Simulation summary

## C2H4N5NaO6 (space group C2/c)
r²SCAN+rVV10 shifted to the HSE06 gap results
refractive index at long wavelengths: 1.70
electronic permittivity: 2.89
refractive index at 589 nm: 1.75
birefringence at long wavelengths: 0.420
birefringence at 589 nm: 0.490
Abbe number: 17

## LiPd$_{2}$Al$_{4}$ (space group R-3m)
r²SCAN results
nearest neighbours (Pd–Al): 2.54 Å
nearest neighbours (Li–Al): 2.65 Å

## LaPdZn$_{2}$ (space group Cmcm)
r²SCAN results
formation energy: -0.6 eV per atom

## TiCrC (space group P-62m)
r²SCAN results
interband ε2 (0.5 eV): 27
interband ε2 (0.75 eV): 23
interband ε2 (1 eV): 23
interband ε2 (1.25 eV): 27
interband ε2 (1.5 eV): 28
interband ε2 (2 eV): 30

## In3AuP4 (space group I-42m)
r²SCAN results
lowest optical phonon at the zone centre (negative if imaginary): 57.22 cm⁻¹

## ZrRh$_{4}$Al$_{5}$ (space group P4/mmm)
r²SCAN results
electrons per atom (filled shells, Zr 4d): 3.3
band centre from the Fermi level (filled shells, Zr 4d): -1.70 eV
electrons per atom (filled shells, Rh 4d): 8.5
band centre from the Fermi level (filled shells, Rh 4d): -3.42 eV
electrons per atom (filled shells, Al 3p): 2.1
band centre from the Fermi level (filled shells, Al 3p): -4.27 eV

## Ba2Te6Tl3U (space group C2/m, no. 12)
r²SCAN+rVV10 shifted to the HSE06 gap results
computed onset above band gap: 0.16 eV
onset of direct absorption at 10 per μm: 1.26 eV
direct absorption at 589 nm: 14 per μm
efficiency of an ideal solar cell 0.5 μm thick by direct absorption: 26.6 %

## In$_{3}$TiAl$_{2}$Sb$_{6}$ (space group Pmm2)
N12 results
net magnetic moment: 0.1 μB per atom